| compound | symmetry | theory | electric field gradient (EFG) Vzz at cesium nuclei [×10²¹ V/m²] | Cs-site field-gradient asymmetry parameter | unsigned quadrupole coupling constant (QCC) of Cs [MHz] | maximum cesium nuclear quadrupole resonance (NQR) frequency [MHz] | electric field gradient (EFG) Vzz at fluorine nuclei [×10²¹ V/m²] | F-site field-gradient asymmetry parameter |
|---|---|---|---|---|---|---|---|---|
| rhombohedral CsUF6 | R-3 | r²SCAN+U | 7.47 | 0.00 | 0.619 | 0.133 | 3.91 | 0.22 |